Calculated properties

formula, space group, case, functional, result
triclinic Mg2TiNbO5N, P1, -, r2SCAN, bulk modulus B 170 GPa
rhombohedral Cd2HfTiO6, R3, -, r2SCAN, effective mass of electrons 0.97 m0
SrF2(111) [Fm-3m]/Ba2SnO4(001) [I4/mmm] interface, -, -, r²SCAN+rVV10 with HSE06 band edges, hole barrier from SrF2 into Ba2SnO4 -4.12 eV; electron barrier from Ba2SnO4 into SrF2 0.53 eV
triclinic CuMoF6, P-1, -, r²SCAN+U shifted to the HSE06 gap, refractive index at 589 nm nearly normal to the ac plane 1.78; refractive index at 589 nm for light polarized at 40° to a 1.92; principal refractive index at 589 nm (axis inclined 41° to c) 2.25
triclinic InPSe2S2, P1, -, r²SCAN+rVV10, C24 -3.5 GPa; C25 -1.7 GPa; C26 1.1 GPa; C34 0.3 GPa; C35 -3.9 GPa; C36 -0.1 GPa
stannite-type Cu2CdSiTe4, -, "gap: own, wavelength: 1550, thickness: 500", r2SCAN, calculated offset of the absorption edge above Eg 0.04 eV; calculated Kane energy at the minimum direct band gap 6.31 eV; 1550 nm refractive index 3.16; Δn(1550 nm) 0.104
Y2Ni3PtIn2, P3m1, -, r2SCAN, average volume per atom 18.3 Å3/atom
orthorhombic LaTe2, Pma2, -, PBEsol + spin-orbit coupling, Eliashberg coupling constant λ 0.59; percentage of the electron-phonon coupling constant λ from the three lowest branches 45 %; superconducting transition temperature 0.96 K; superconducting Tc from anisotropic theory 2.0 K; McMillan superconducting critical temperature 1.1 K; superconducting transition temperature from the Allen–Dynes formula 1.2 K
trigonal Ti4In2CN, P-3m1, -, r2SCAN, unscreened free-electron (Drude) plasma energy 3.09 eV; minimum unscreened plasma energy over polarizations 2.18 eV; lowest plasmon energy 14.33 eV; solar absorptance of an opaque sample 47 %; visible transmittance T_vis at a film thickness of 10 nm 23 %; width of the photon-energy range with hyperbolic dispersion 0.00 eV
monoclinic Ba3Zr2MoO9, C2/m, -, r²SCAN+U shifted to the HSE06 gap, calculated absorption onset relative to the band gap 1.89 eV; photon energy at which the direct absorption coefficient reaches 10 μm⁻¹ 3.18 eV; α at 589 nm (direct transitions only) 0.069 per μm; photovoltaic efficiency limit of a 0.5 μm film from direct optical transitions 1.9 %
orthorhombic Sr3BiAs, Pmmn, -, r²SCAN shifted to the HSE06 gap + spin-orbit coupling, na(589 nm) 3.34; index of refraction for b-polarized light (589 nm) 3.49; refractive index for 589 nm light polarised parallel to the c-axis 3.61
orthorhombic Ga4N2AsSb, Pmm2, -, vdW-DF, average volume per atom 20.6 Å3/atom